First-principles data

According to DFT (r2SCAN), Ca4AuSb3 in Cc has a magnetic moment of 0.00 μB per formula unit. At the DFT (r2SCAN) level, Sr2UCoO6 in Fm-3m (remark: another spin order may be lower) shows a magnetic moment of 3.0 μB per formula unit. At the DFT (r2SCAN) level, In$_2$Ba$_3$O$_5$Te in P4/mmm, #123 shows a magnetic moment of 0.00 μB per formula unit. According to hybrid DFT (HSE06), Na$_2$UO$_5$B in Cmcm, #63 has a magnetic moment of 0.00 μB per formula unit. According to r2SCAN+rVV10, CdLaCsS$_3$ in Cmcm, #63 has a magnetic moment of 0.00 μB per formula unit. According to DFT-PBEsol, Co$_4$RuFeSc$_2$C$_2$ in I4/mmm, #139 (remark: another spin order may be lower) has a magnetic moment of 1.94 μB per formula unit. According to r2SCAN+rVV10, Al$_2$CoMg in P2$_1$/c, #14 has a magnetic moment of 0.00 μB per formula unit. At the rev-vdW-DF2 level, Bi$_2$TeS$_2$ in Pnma, #62 shows a magnetic moment of 0.00 μB per formula unit. At the DFT-PBEsol level, CoPt$_5$Si$_2$Ge in Pm, #6 (remark: another spin order may be lower) shows a magnetic moment of 0.56 μB per formula unit. According to r2SCAN+rVV10, SnLa$_3$O$_2$ in I4/mmm, #139 has a magnetic moment of 0.00 μB per formula unit. According to r2SCAN+rVV10, Bi$_4$Sr$_9$Ba$_3$I$_{12}$ in Pm$\bar{3}$n, #223 has a magnetic moment of 0.00 μB per formula unit. According to r2SCAN+rVV10, Tl2ScInSe4 in I-42m has a magnetic moment of 0.00 μB per formula unit. According to DFT (r2SCAN), Cu$_2$AlCo$_3$ in Amm2, #38 (remark: another spin order may be lower) has a magnetic moment of 5.07 μB per formula unit. At the r2SCAN0 level, filled skutterudite Ru$_4$PrP$_{12}$ (remark: 4f moments left out) shows a magnetic moment of 0.59 μB per formula unit. At the r2SCAN+rVV10 level, Ga2Ge2SeS in R3m shows a magnetic moment of 0.00 μB per formula unit. At the DFT (r2SCAN) level, NbSi$_7$O$_{16}$ in P1, #1 (remark: the magnetic order is undecided) shows a magnetic moment of 1.00 μB per formula unit. At the rev-vdW-DF2 level, rock-salt PbTe in Fm-3m shows a magnetic moment of 0.00 μB per formula unit. At the r2SCAN+rVV10 level, InAgAuCo in I$\bar{4}$m2, #119 shows a magnetic moment of 0.00 μB per formula unit. At the DFT (r2SCAN) level, LiCuAl2S4 in Pc shows a magnetic moment of 0.00 μB per formula unit. At the hybrid DFT (HSE06) level, TlAgSe in Pnma shows a magnetic moment of 0.00 μB per formula unit. At the r2SCAN+rVV10 level, CdZnTe2 in P-4m2 shows a magnetic moment of 0.00 μB per formula unit. According to DFT (r2SCAN), Mn$_2$KAsSe in I4mm, #107 has a magnetic moment of 0.00 μB per formula unit. According to DFT (r2SCAN), Rh$_4$CsGe$_2$As in P4/nmm, #129 has a magnetic moment of 0.00 μB per formula unit. At the DFT (r2SCAN) level, Fe3AlSi2 in P-3m1 shows a magnetic moment of 0.00 μB per formula unit. According to hybrid DFT (HSE06), ZnAuFe in P4/nmm, #129 (remark: other calculations of this phase find no net moment) has a magnetic moment of 2.86 μB per formula unit. At the r2SCAN+rVV10 level, Sc$_6$Sb$_2$N$_5$ in P6$_3$/mmc, #194 shows a magnetic moment of 0.00 μB per formula unit. At the r2SCAN+U level, Mn$_7$SiO$_{12}$ in I4$_1$/acd, #142 shows a magnetic moment of 29.0 μB per formula unit. According to DFT (r2SCAN), Mn$_2$SrBa$_2$O$_6$ in I4/mmm, #139 (remark: another spin order may be lower) has a magnetic moment of 8.00 μB per formula unit. According to r2SCAN+U, K3NiSiO5 in P1 (remark: the magnetic order is undecided) has a magnetic moment of 1.0 μB per formula unit. At the HSEsol level, CsMg4P3 in Amm2 shows a magnetic moment of 0.00 μB per formula unit. According to DFT (r2SCAN), V$_2$PbO$_7$ in Pa$\bar{3}$, #205 has a magnetic moment of 0.00 μB per formula unit. At the r2SCAN+U level, LiFe$_2$O$_5$B in P2/m, #10 shows a magnetic moment of 0.00 μB per formula unit.